We ran diffusion Monte Carlo on cohesion (with LDA's fixed nodes, against r2SCAN+rVV10) on monoclinic H2SO4 [No. 15] and found that its correction by diffusion Monte Carlo to the cohesive energy is -0.11 eV per atom.

When monoclinic KI2O5F [No. 7] is calculated with r2SCAN+rVV10 (remark: without LO-TO splitting), the highest zone-center phonon frequency is 857 cm-1.